Computed values

Within r2SCAN meta-GGA, BaSr2OsO6(O2) (space group P2/m, #10) is found to have a cell volume (Z = 1) of 165.7 Å³.
Within optPBE-vdW, Rh5Co (space group P-3m1, #164) is found to have a unit cell volume (6 atoms) of 82.50 Å³.
Within r2SCAN meta-GGA, La4MgMo2O12 (space group C2/m, #12) is found to have a conventional cell volume (38 atoms) of 555.6 Å³.
Within r2SCAN meta-GGA, Nb4FeGa (space group P4/mcc) is found to have a cell volume V of 199.3 Å³ and a number of atoms in the cell of 12.
Bi4As2Te3 (space group P-3m1) was studied in HSE06+D3, where its unit-cell volume (Z = 1) equals 261.2 Å³.
Within r2SCAN meta-GGA, NiPt (space group Pm, #6) is found to have a volume of the unit cell (12 atoms) of 159.6 Å³.
Within PET-OMAD-S (machine-learned potential), GaAl5N5P (space group R3) is found to have a unit cell volume (hexagonal axes) of 430.9 Å³, a number of formula units Z of 3 and a volume per atom of 11.97 Å³.
HfSb (space group R3m, #160) was studied in GGA-PBEsol, where its unit cell volume (hexagonal axes, Z = 6) equals 283.0 Å³ and its volume per atom equals 23.58 Å³.
WMo2Se2Te4 (space group P-6m2) was studied in r2SCAN+rVV10, where its cell volume equals 222.1 Å³ and its number of formula units Z equals 1.
Cd2Re2O7 (space group Fd-3m) was studied in HSE06 hybrid DFT, where its conventional cell volume (Z = 8) equals 1065 Å³.
Within r2SCANh+SOC, MgHgZn2Se2S2 (space group Cm) is found to have a cell volume of 373.2 Å³, a number of formula units Z of 2 and a volume per atom of 23.33 Å³.
Within SevenNet-l3i5 (machine-learned potential), CsRbO (space group R3m, #160) is found to have a unit cell volume (hexagonal axes, Z = 3) of 335.4 Å³.